Formula & Symmetry & Theory & Unit cell volume (Z = 1) [Å³] \\
\hline
HfBr2 & P-3m1 & rev-vdW-DF2 & 72.21 \\